{"formula": "Mn2NbO3(PO4)", "sg": "Cm", "case": "at T = 300 K", "xc": "r2SCAN+U", "100 × F_cubic/F_harmonic at classical thermal displacements": 14, "percent 4-phonon contribution to τ⁻¹ of heat-carrying phonons": 14, "coherence contribution to lattice thermal conductivity in percent": 15}
{"formula": "LaPO4", "sg": "Cmcm", "case": "at 300 K", "xc": "DFT (r2SCAN)", "100 × F_cubic/F_harmonic at classical thermal displacements": 13, "percent 4-phonon contribution to τ⁻¹ of heat-carrying phonons": 10, "coherence contribution to lattice thermal conductivity in percent": 2}
{"formula": "Li6Gd(BO3)3", "sg": "P2_1/c", "case": "at T = 300 K", "xc": "DFT (r2SCAN)", "100 × F_cubic/F_harmonic at classical thermal displacements": 15, "percent 4-phonon contribution to τ⁻¹ of heat-carrying phonons": 15, "coherence contribution to lattice thermal conductivity in percent": 39}
{"formula": "La2ZrO5 (lanthanum zirconium oxide)", "sg": "Pnma", "case": "at T = 300 K", "xc": "DFT (r2SCAN)", "100 × F_cubic/F_harmonic at classical thermal displacements": 15, "percent 4-phonon contribution to τ⁻¹ of heat-carrying phonons": 15, "coherence contribution to lattice thermal conductivity in percent": 29}
{"formula": "Cu2AlBSe4", "sg": "I-4", "case": "at T = 600 K", "xc": "DFT (r2SCAN)", "100 × F_cubic/F_harmonic at classical thermal displacements": 25, "percent 4-phonon contribution to τ⁻¹ of heat-carrying phonons": 16, "coherence contribution to lattice thermal conductivity in percent": 8}
{"formula": "Cs2CuF4 (cesium copper fluoride)", "sg": "Cmce", "case": "at T = 300 K", "xc": "DFT (r2SCAN)", "100 × F_cubic/F_harmonic at classical thermal displacements": 26, "percent 4-phonon contribution to τ⁻¹ of heat-carrying phonons": 17, "coherence contribution to lattice thermal conductivity in percent": 11}
{"formula": "AgGaSiS4", "sg": "I-4", "case": "at 600 K", "xc": "DFT (r2SCAN)", "100 × F_cubic/F_harmonic at classical thermal displacements": 25, "percent 4-phonon contribution to τ⁻¹ of heat-carrying phonons": 27, "coherence contribution to lattice thermal conductivity in percent": 13}
{"formula": "IrSiSe", "sg": "P2_1/c", "case": "at T = 300 K", "xc": "DFT (r2SCAN)", "100 × F_cubic/F_harmonic at classical thermal displacements": 12, "percent 4-phonon contribution to τ⁻¹ of heat-carrying phonons": 2, "coherence contribution to lattice thermal conductivity in percent": 0.00}